First-principles data

According to PET-OMAD-S (machine-learned potential), rhombohedral Ga₄BP₅ (space group R3m, #160) has a cell volume (hexagonal axes, Z = 3) of 548.4 Å³.
According to GGA-PBEsol, trigonal barium metatantalate (BaTa₂O₆) (space group P3̄1m, #162) has a cell volume V of 138.9 Å³ and a number of atoms in the cell of 9.
At the r2SCAN+rVV10 level, monoclinic copper mercury oxide CuHgO₂ (space group C2/m, #12) shows a cell volume (8 atoms) of 107.5 Å³.
At the GFN1-xTB (tight binding) level, orthorhombic Zr₂SSe₃ (space group Pmm2, #25) (remark: doubtful: it relaxed to a cell whose proportions differ from the given one's by over 8%) shows a volume of the conventional unit cell of 277.5 Å³ and a number of formula units Z of 2.
At the WC level, K2NiF4-type ZrBa₂S₄ shows a unit cell volume of 381.2 Å³ and a number of atoms in the cell of 14.
At the rigid-ion Morse (force field) level, tetragonal magnesium manganese oxide Mg₃MnO₄ (space group I4/mmm, #139) (remark: not the ground state) shows a volume of the unit cell (Z = 2) of 158.1 Å³.
According to r²SCAN, triclinic MoWS₃O (space group P1, #1) has a cell volume V of 192.1 Å³, a number of formula units Z of 2 and a volume per atom of 16.01 Å³.
According to r2SCAN+rVV10, orthorhombic indium aluminum nitride InAl₂N₃ (space group Cmc2₁, #36) has a unit cell volume (24 atoms) of 283.2 Å³ and a volume per atom of 11.80 Å³.
At the GGA-PBE level, monoclinic tantala (Ta₂O₅) (space group C2/m, #12) shows a unit cell volume of 258.0 Å³ and a number of formula units Z of 2.
At the optB86b-vdW level, Mg5InZn (space group P4/mmm) shows a unit-cell volume of 155.4 Å³ and a number of formula units Z of 1.
At the r2SCAN+U level, β-iron(II) molybdate shows a cell volume V of 661.9 Å³ and a number of formula units Z of 8.
According to r²SCAN, InN (space group Pm-3n) has a cell volume (12 atoms) of 229.3 Å³ and a volume per atom of 19.11 Å³.
According to r2SCAN+rVV10, monoclinic FeAsP₃ (space group P2₁, #4) has a unit cell volume (10 atoms) of 149.7 Å³ and a volume per atom of 14.97 Å³.
At the r²SCAN level, tetragonal lead titanium rhenium oxide Pb₂TiReO₆ (space group I4/m, #87) shows a conventional cell volume of 249.6 Å³, a number of formula units Z of 2 and a volume per atom of 12.48 Å³.
According to HSE, tetragonal Sn₈GaTlZn₆Ba₄ (space group I4̄2m, #121) has a conventional cell volume of 1072 Å³ and a number of formula units Z of 2.
According to r²SCAN, cubic NiRu₃Al₄ intermetallic (space group Im3̄m, #229) has a unit cell volume (16 atoms) of 206.4 Å³ and a volume per atom of 12.90 Å³.
According to r2SCAN+rVV10+SOC, monoclinic Ga₂InY₃La₃Ge₃ (space group C2, #5) has a cell volume (Z = 2) of 622.3 Å³.
According to r2SCAN+D3(BJ), trigonal lithium aluminum telluride (LiAlTe₂) (space group P3̄m1, #164) has a conventional cell volume (4 atoms) of 94.95 Å³.
At the r²SCAN level, stannite-type SnHgCu₂S₄ shows a unit cell volume of 341.4 Å³ and a number of atoms in the cell of 16.
At the GGA-PBEsol level, orthorhombic niobium vanadium silicide NbVSi (space group Pnma, #62) shows a conventional cell volume (12 atoms) of 172.8 Å³.
At the r2SCAN+rVV10 level, cubic sodium thioarsenite (Na₃AsS₃) (space group P2₁3, #198) shows a unit-cell volume of 606.5 Å³ and a number of formula units Z of 4.
According to GGA-PBEsol, orthorhombic ZrTaCo₂ intermetallic (space group Cmcm, #63) has a unit cell volume (16 atoms) of 238.6 Å³ and a volume per atom of 14.91 Å³.
At the GGA-PBEsol level, trigonal chromium indium chloride Cr₂InCl₆ (space group P3̄1m, #162) shows a unit cell volume of 228.8 Å³ and a number of atoms in the cell of 9.
At the r²SCAN level, RhAl5 (space group I4/mcm) shows a cell volume of 394.6 Å³ and a number of atoms in the cell of 24.